Simulation summary

## Sr2CoSbO6 [C2/m]
HSE06 hybrid DFT results
size of the largest magnetic moment inside any cobalt atomic sphere: 3.07 Bohr magnetons
size of the largest magnetic moment inside any oxygen atomic sphere: 0.13 Bohr magnetons

## MnPd6Ga5 [Cmmm]
r2SCAN meta-GGA results
Mn 3d orbital occupancy per atom: 5.4
occupied Mn 3d band center relative to the Fermi level: -3.49 eV
Pd 4d orbital occupancy per atom: 9.3
occupied Pd 4d band center relative to the Fermi level: -3.71 eV
Ga 4s orbital occupancy per atom: 1.1
occupied Ga 4s band center relative to the Fermi level: -7.64 eV

## AlPd2 [I4/mmm]
HSE06 hybrid DFT results
lowest Γ-point phonon frequency excluding acoustic modes (imaginary reported as negative): 113.6 cm⁻¹

## FeB-type ZrSi (110), 8.3 Å film
SevenNet-l3i5 (machine-learned potential) results
surface energy per unit area: 1.8 J/m²